DFT results

According to DFT-r2SCAN, Y3RuZn8 (R3m) has a lightness (L*) of 78, an a* value of -1, a CIELAB b* of 3 and a colour coordinate C* (CIELAB) of 3.
According to DFT-r2SCAN, TaRhB2 (Pnma) has a nearest-neighbour spacing d(B–B) of 1.81 Å, a Rh–B nearest-neighbor distance of 2.12 Å and a Ta–B nearest-neighbor distance of 2.39 Å.
According to r²SCAN+U, FeAu2ScO6 (C2/c) has a critical temperature for antiferromagnetic order of 11 K, a mean-field estimate of the ordering temperature of 26 K and a paramagnetic Curie–Weiss temperature of -31 K.
According to r²SCAN+rVV10, La3ZnN (R-3c) has a La 5d PDOS at E_F (states/eV/La atom) of 0.35, a La 4f PDOS at E_F (states/eV/La atom) of 0.031, a Zn 3d PDOS at E_F (states/eV/Zn atom) of 0.005 and a N 2p PDOS at E_F (states/eV/N atom) of 0.018.